Simulation summary

When Ca2Co(CN)2 (Ibam) is calculated with r2SCAN, the calcium 3d density of states at the Fermi energy per eV per calcium atom is 0.19, the cobalt 3d density of states at the Fermi energy per eV per cobalt atom is 0.84, the carbon 2p density of states at the Fermi energy per eV per carbon atom is 0.14 and the nitrogen 2p density of states at the Fermi energy per eV per nitrogen atom is 0.087.
When a (010)-oriented Fe3Ir8 surface (C2/m) (terminated by Fe3Ir8 over Fe3Ir8) is calculated with r2SCAN, the mean in-plane tensile surface stress is 2.1 N/m.
When Pt4CuGa (C2/m) is calculated with r2SCAN, the reflectance at 450 nm is 55 %, the reflectance at 550 nm is 61 %, the reflectance at 633 nm is 66 % and the reflectance at 650 nm is 66 %.
We ran PBEsol on W2NiPt (Pmmm) (remark: without LO-TO splitting) and found that its highest optical phonon frequency at Γ is 223 cm-1.
We ran PET-OMat-S (machine-learned potential) on Ba3STe2 (P-3m1) and found that its lowest zone-center optical phonon frequency (negative if imaginary) is 51.32 cm-1.
When Zr7W2Ge2C8 (P63/mmc) is calculated with LDA, the D_calc is 8.42 g/cm³, the decomposition energy ΔE_d (compound minus competing phases) is 71 meV per atom and the N(E_F) is 0.21 per eV per atom.
We ran r2SCAN on Ni2IrSb (P4/mmm) and found that its density of states at the Fermi energy including spin-orbit interaction is 0.50 per eV per atom.
When an O monovacancy (V_O) in potassium germanyl phosphate (Pna21) (on the 4a site, fractional coordinates 0.23, 0.55, 0.69) is calculated with r2SCAN with HSE06 band edges, the ZPL position for hole capture by a center of charge 0 is 2.86 eV, the Franck-Condon shift d_FC for capture of a hole by a center of charge 0 is 1.82 eV, the mean energy of the phonons coupled to hole capture by a centre of charge 0 is 56 meV, the lower-bound Huang-Rhys factor for capture of a hole by the defect with charge 0 is 32.5, the classical hole capture barrier (q = 0) is 0.15 eV and the E_em (radiative h⁺ capture, initial charge 0) is 1.04 eV.